Q: What does r2SCAN give for YAg3Sc2S6 (C2/m)?
A: The G is 19.8 GPa, the Young's modulus of elasticity is 51.8 GPa, the Poisson's ratio is 0.31, the volumetric mass density is 4.45 g cm⁻³, the hydrostatic bulk modulus is 28.0 GPa and the universal anisotropy index (5G_V/GR + KV/KR − 6) is 6.5.

Task: estimate the r2SCAN result for SrAg5Bi3 (P3).
Answer: total magnetic moment per atom 0.0 Bohr magnetons per atom

Task: estimate the PBEsol result for Hf2TaC3 (P-3m1).
Answer: volume per atom 12 Å3/atom

Task: estimate the r2SCAN result for Ti2IrPd (Fm-3m).
Answer: R at λ = 450 nm 42 %, R at λ = 550 nm 38 %, R at λ = 633 nm 40 % and R at λ = 650 nm 42 %

Q: What does r2SCAN with HSE06 band edges give for magnesium at the aluminum position in Ag2InAlO4 (P-3m1) (remark: further charges may be stable)?
A: The ε(0/-) − Ev is 0.46 eV and the Ec − ε(0/-) is 1.58 eV.

Q: What does r2SCAN give for CaZn2(OH)6·2H2O (P21/c)?
A: The dNN(O–H) is 0.96 angstrom, the dNN(Zn–O) is 1.94 angstrom and the dNN(Ca–O) is 2.33 angstrom.

Task: estimate the r2SCAN+rVV10 result for ScInS3 (Cmc21).
Answer: volume per atom 23 Å3/atom

Q: What does r2SCAN+rVV10 give for glassy SiO2–CaO–TiO2 (55 mol% SiO2, 37 mol% CaO, 8 mol% TiO2) (remark: a learned potential made the glass; this method failed its lab check; its conductivities tend to be low)?
A: The κ at 300 K in the Allen-Feldman model is 0.812 W/(m K) and the thermal diffusivity at 300 K is 0.405 mm²/s.

Task: estimate the r2SCAN result for TiAuSi2 (Cmcm).
Answer: volume per atom 16 Å3/atom

Task: estimate the PBEsol result for LaTa2Ir2 (I4/mmm).
Answer: bulk modulus 168 GPa

Q: What does r2SCAN with HSE06 band edges give for sulfur at the fluorine position in ZnPdF6 (R-3) (under the most favorable growth conditions for the defect) (remark: further charges may be stable)?
A: The defect formation energy with EF halfway between the VBM and CBM is 6.30 eV.

Task: estimate the r2SCAN+U result for CoPO4 (Cc) (remark: without scattering by spins).
Answer: r2SCAN+U phonon thermal conductivity in the a direction at 300 K from Boltzmann transport theory 1.17 W/(m K), b-axis lattice thermal conductivity κl at T = 300 K from Boltzmann transport theory at the r²SCAN+U level 1.16 W/(m K), κL along c at 300 K (r2SCAN+U, phonon BTE) 1.29 W/(m K), lattice thermal conductivity along the most conductive direction at 300 K (BTE, r2SCAN+U) 1.31 W/(m K) and average lattice thermal conductivity of the isotopically pure crystal at 300 K (BTE, r2SCAN+U) 1.19 W/(m K)

Task: estimate the r2SCAN result for AgCrTiS4 (Cm).
Answer: conduction-band effective mass 0.75 m_0

Task: estimate the r2SCAN result for MgIrZn4 (P6/mmm).
Answer: real part of the dielectric constant at a wavelength of 633 nm -11 and absorptive part ε2 of the complex permittivity for 633 nm light 19

Q: What does Eliashberg theory (on r2SCAN's linear response, with PBEsol's spin-orbit correction) give for hexagonal Ta2N (P-31m)?
A: The γ (r2SCAN, with SOC correction if any) is 3.03 mJ/(mol K²), the anisotropic Eliashberg Tc with the r2SCAN functional (incl. SOC correction, if any) is 0.5 K, the electron-phonon coupling constant λ is 0.42, the isotropic Migdal–Eliashberg critical temperature is 0.5 K, the intrinsic London penetration depth from r²SCAN, with any correction for spin-orbit coupling is 61 nm and the ξ0 (clean limit, r2SCAN + any SOC correction) is 1055 nm.

Task: estimate the r2SCAN result for Na4MgTeO6 (C2).
Answer: heat of formation -1.9 eV/atom